DFT results

## SrAlGaGe2 [I-4m2]
PET-MAD-S 1.6 (machine-learned potential) results
remark: doubtful: it relaxed to a cell whose proportions differ from the given one's by over 8%
polycrystalline shear modulus in the Voigt-Reuss-Hill approximation: 11.62 GPa
Hill-averaged Young's modulus: 32.27 GPa
single-crystal elastic constant C11: 85.05 GPa
single-crystal elastic constant C12: 35.04 GPa
single-crystal elastic constant C13: 35.37 GPa
single-crystal elastic constant C33: 58.29 GPa

## Ba4TiN4 [P-1], interstitial N, in equilibrium with the phases into which the crystal would decompose
r²SCAN with HSE06 band edges results
energy of defect formation with the Fermi level at the gap centre: 0.72 eV